Calculated properties

At the r2SCAN level, HfCo$_{3}$B$_{2}$ in P6/mmm, #191 shows a unit cell volume (6 atoms) of 60.18 Å³ and a volume per atom of 10.03 Å³.
According to optPBE-vdW, Sn$_{3}$S$_{2}$Te in P-3m1, #164 has a unit cell volume of 335.9 Å³ and a number of formula units Z of 2.
According to r2SCAN+D3(BJ), La$_{5}$YCl$_{6}$ in Cm, #8 has a unit cell volume (Z = 2) of 738.6 Å³.
According to PBE+U, NaWO$_{3}$ in Pm-3m, #221 has a unit cell volume of 59.75 Å³ and a number of atoms in the cell of 5.
According to r2SCAN+rVV10, La$_{2}$Mg$_{2}$Te$_{5}$ in Pnma, #62 has a unit cell volume (36 atoms) of 1121 Å³.
At the SevenNet-l3i5 (machine-learned potential) level, Pb$_{2}$SSe in I4$_{1}$/amd, #141 shows a unit cell volume of 457.2 Å³ and a number of formula units Z of 4.
According to r2SCAN, LaPd10Cu2 in Fmmm has a unit cell volume of 828.4 Å³, a number of formula units Z of 4 and a volume per atom of 15.93 Å³.
At the PBE level, PbZnS2 in P-4m2 shows a unit cell volume (Z = 1) of 108.9 Å³ and a volume per atom of 27.23 Å³.
At the LDA level, Mn$_{5}$Si$_{3}$C in P6$_{3}$/mcm, #193 shows a unit cell volume of 179.3 Å³ and a number of formula units Z of 2.
According to r2SCAN, Ag$_{2}$SrSnCl$_{6}$ in R3, #146 has a unit cell volume (hexagonal axes) of 831.1 Å³ and a number of atoms in the cell of 30.
At the LDA level, Ti4C3N in Pm-3m shows a unit cell volume of 76.58 Å³, a number of formula units Z of 1 and a volume per atom of 9.572 Å³.
According to GFN1-xTB (tight binding), HfZrPt16 in C2/m has a unit cell volume (36 atoms) of 649.8 Å³.